In5GaAl2O12 [P1], +1% biaxial strain in the (100) plane / DFT (r2SCAN) / strain along the (100) plane normal: -0.986 %